When CrMo5W6 [P-1, no. 2] is calculated with r²SCAN, the unit cell volume (Z = 1) is 185.6 Å³ and the volume per atom is 15.47 Å³. We ran r2SCAN+rVV10 on cubic scandium nitride and found that its unit-cell volume (Z = 4) is 90.40 Å³. When AlPdYZn2 [Imm2, no. 44] is calculated with MACE-MPA-0 (machine-learned potential), the cell volume (Z = 2) is 186.3 Å³. We ran GGA-PBEsol on PtTa [Cmcm, no. 63] and found that its volume of the unit cell (Z = 4) is 130.5 Å³. When Co3Li4Ni5O16 [Cm, no. 8] is calculated with r2SCAN+U, the cell volume V (56 atoms) is 506.8 Å³ and the volume per atom is 9.050 Å³. We ran r²SCAN on Ta13C12Sb [R-3m] and found that its unit-cell volume (hexagonal axes) is 922.0 Å³, its number of formula units Z is 3 and its volume per atom is 11.82 Å³. When CoMnSi2Y [P4/nmm, no. 129] is calculated with r²SCAN, the unit-cell volume (10 atoms) is 155.2 Å³. When B4GaLu [Cmmm, no. 65] is calculated with r²SCAN, the unit cell volume (Z = 4) is 243.1 Å³ and the volume per atom is 10.13 Å³. We ran r²SCAN on GaLaTe2 [Cmcm, no. 63] and found that its unit-cell volume is 533.8 Å³, its number of atoms in the cell is 16 and its volume per atom is 33.36 Å³. When Ti3Bi [Pm-3n] is calculated with SCAN+rVV10, the cell volume V is 145.2 Å³ and the number of formula units Z is 2. When GaGe2La2 [Cmcm, no. 63] is calculated with LDA, the unit cell volume is 468.4 Å³ and the number of formula units Z is 4. We ran r²SCAN on BeCoSi [Cmcm, no. 63] and found that its cell volume (Z = 4) is 117.6 Å³ and its volume per atom is 9.800 Å³. When MoN3TiZr [P3m1, no. 156] is calculated with GGA-PBEsol, the unit-cell volume (6 atoms) is 61.57 Å³. We ran GGA-PBEsol on CdLi2Tl [F-43m, no. 216] and found that its volume of the conventional unit cell (Z = 4) is 306.3 Å³ and its volume per atom is 19.14 Å³. When V (vanadium) [Im-3m, no. 229] is calculated with r²SCAN, the cell volume is 26.98 Å³, the number of atoms in the cell is 2 and the volume per atom is 13.49 Å³. When Pt2TeSe4 [P21/m] is calculated with r2SCAN+rVV10, the unit cell volume (Z = 2) is 306.5 Å³.